Computed values

* Ga2CuAsTe2 (I-4m2): r2SCAN+rVV10 total magnetic moment per formula unit 0.00 μB
* CrGeTeO8 (C222_1): r2SCAN+rVV10 total magnetic moment per formula unit 0.00 μB
* MnSn (Pnma): DFT (r2SCAN) net magnetic moment 0.00 μB/formula unit
* In2AgAsSe2 (Cc): DFT (r2SCAN) magnetic moment 0.00 μB/formula unit
* BeBaO2 (I-42d): hybrid DFT (HSE06) total magnetic moment 0.00 μB/formula unit
* SnAlCuF7 (P2_12_12_1): r2SCAN+rVV10 net magnetic moment 0.00 μB per formula unit
* Ir4Co3Fe (I4/mmm): DFT (r2SCAN) net magnetic moment 0.01 μB/formula unit
* monoclinic SnK2Cl6: r2SCAN+rVV10 magnetic moment 0.00 μB per formula unit
* Ag2Pt (P-3m1): DFT (r2SCAN) total magnetic moment per formula unit 0.00 μB
* Co3Fe3B2Sb (P4_2/mcm): DFT (PBEsol) magnetic moment 8.66 μB/formula unit
* DyCo2BC (I4mm): HSE12 (remark: another spin order may be lower) total moment μ_tot 5.26 μB per formula unit
* AlZnGeN3 (C222_1): DFT (r2SCAN) total magnetic moment per formula unit 0.00 μB